When the SiC(110) (F$\bar{4}$3m)/ZnSnAs$_2$(110) heterojunction is calculated with r2SCAN+rVV10 with HSE06 band edges, the E$_v$(SiC) - E$_v$(ZnSnAs$_2$) is -0.904 eV and the E$_c$(SiC) - E$_c$(ZnSnAs$_2$) is 0.676 eV.